Simulation summary

[DFT-r2SCAN] Sc₀.₇₅Mn₀.₂₅B₂ in P6/mmm, No. 191, random solid solution: mean abs. μ_spin in Mn spheres = 3.29 Bohr magnetons
[DFT-r2SCAN] GdAl₀.₈₇₅Sc₀.₁₂₅O₃ in Pnma, No. 62, random solid solution: mean abs. μ_spin in Gd spheres = 6.86 Bohr magnetons
[r²SCAN+rVV10] LaCo0.5Ru0.5Si in P4/nmm, random alloy: mean abs. μ_spin in Co spheres = 0.09 Bohr magnetons
[r²SCAN+U] LaTi₀.₁₂₅Sc₀.₈₇₅O₃ in Pnma, No. 62, random solid solution: mean abs. μ_spin in Ti spheres = 0.67 Bohr magnetons